Simulation summary

DFT-r2SCAN run on Ga₃Ru₂Y₂ [#12] finished: volume of the conventional unit cell (14 atoms) = 261.8 Å³
DFT-r2SCAN run on N₄Tc₂Ti [#58] finished: volume of the conventional unit cell (Z = 2) = 146.0 Å³, volume per atom = 10.43 Å³
PET-MAD-S 1.6 (machine-learned potential) run on ordered Ta₁.₅Nb₀.₅ZrSn [#6] finished: volume of the conventional unit cell (8 atoms) = 157.7 Å³, volume per atom = 19.71 Å³
DFT-r2SCAN run on GeMoSi [#107] finished: volume of the conventional unit cell = 85.14 Å³, number of formula units Z = 2
DFT-r2SCAN run on Au₆Cu₁₈InTe [#38] finished: volume of the conventional unit cell (Z = 2) = 743.1 Å³, volume per atom = 14.29 Å³
r2SCAN+D3(BJ) run on ordered In₀.₂₅Al₀.₆₂₅Ga₀.₁₂₅Se₀.₅S₀.₅ [#8] finished: volume of the conventional unit cell (32 atoms) = 774.8 Å³
DFT-r2SCAN run on CNTi₂ [#164] finished: volume of the conventional unit cell (4 atoms) = 39.64 Å³, volume per atom = 9.909 Å³
rev-vdW-DF2 run on As₂PtS₆Tl₂ [#147] finished: volume of the conventional unit cell (Z = 1) = 262.4 Å³
DFT-PBEsol run on CaTe₂Zn [#166] finished: volume of the conventional unit cell (hexagonal axes, Z = 3) = 322.8 Å³, volume per atom = 26.90 Å³
GFN1-xTB (tight binding) run on zinc blende boron arsenide finished: volume of the conventional unit cell = 104.4 Å³, number of formula units Z = 4
DFT-r2SCAN run on potassium tetrabromoaluminate (KAlBr₄) [#19] finished: volume of the conventional unit cell (24 atoms) = 876.7 Å³
PET-OMat-S (machine-learned potential) run on AsBi₄Ga₄In [#160] finished: volume of the conventional unit cell (hexagonal axes, Z = 3) = 991.1 Å³, volume per atom = 33.04 Å³
r2SCAN+U run on Li3Ni(AsO4)(CO3) [P21/m] finished: volume of the conventional unit cell = 270.7 Å³, number of atoms in the cell = 26
DFT-r2SCAN run on Al₄Au₂Ni₃ [#139] finished: volume of the conventional unit cell (18 atoms) = 239.6 Å³
DFT-PBEsol run on Mg6SnSiNF [F-43m] finished: volume of the conventional unit cell (40 atoms) = 657.7 Å³
r2SCAN0 run on F₆Rb₃Tl [#225] finished: volume of the conventional unit cell = 848.4 Å³, number of atoms in the cell = 40
r2SCAN+rVV10 run on RbK2GaI4 [P2/m] finished: volume of the conventional unit cell = 339.8 Å³, number of formula units Z = 1
PBE+D3(BJ) run on ordered In₀.₅Al₀.₅Bi [#156] finished: volume of the conventional unit cell = 140.9 Å³, number of atoms in the cell = 4
DFT-PBEsol run on ordered LiTa₀.₅Nb₀.₅O₃ [#38] finished: volume of the conventional unit cell = 278.4 Å³, number of atoms in the cell = 20
GFN1-xTB (tight binding) run on Mo₃NbS₇Se [#156] (remark: doubtful: it relaxed to a cell whose proportions differ from the given one's by over 8%) finished: volume of the conventional unit cell (12 atoms) = 210.8 Å³, volume per atom = 17.57 Å³
DFT-r2SCAN run on Y5SiS4 [I4/m] finished: volume of the conventional unit cell = 440.2 Å³, number of formula units Z = 2
MACE-MPA-0 (machine-learned potential) run on IrO₈SbTl₂ [#65] finished: volume of the conventional unit cell = 329.0 Å³, number of formula units Z = 2
B3LYP run on chalcopyrite copper gallium telluride finished: volume of the conventional unit cell = 467.7 Å³, number of formula units Z = 4
DFT-PBE run on RhAsO [P212121] finished: volume of the conventional unit cell = 171.7 Å³, number of atoms in the cell = 12
DFT-HSE06 run on As₂O₈SrZn₂ [#14] finished: volume of the conventional unit cell (Z = 4) = 789.4 Å³, volume per atom = 15.18 Å³
PET-OMAD-S (machine-learned potential) run on NbFeAs [F-43m] finished: volume of the conventional unit cell = 180.2 Å³, number of atoms in the cell = 12, volume per atom = 15.02 Å³
DFT-PBEsol run on MnFeB2 [Imm2] finished: volume of the conventional unit cell = 66.01 Å³, number of atoms in the cell = 8, volume per atom = 8.251 Å³
DFT-PBE run on Dy₂GeTe [#166] finished: volume of the conventional unit cell (hexagonal axes, 12 atoms) = 331.0 Å³
HSE06+D3 run on Cr2O3 [R-3c] finished: volume of the conventional unit cell (hexagonal axes, 30 atoms) = 283.5 Å³
DFT-r2SCAN run on MgRu₄Sc₃ [#229] finished: volume of the conventional unit cell = 255.4 Å³, number of formula units Z = 2
DFT-PBEsol run on Cl₅Cs₂HfI [#107] finished: volume of the conventional unit cell = 601.5 Å³, number of atoms in the cell = 18
DFT-r2SCAN run on Mo₂N₃Sc [#63] finished: volume of the conventional unit cell = 749.5 Å³, number of atoms in the cell = 72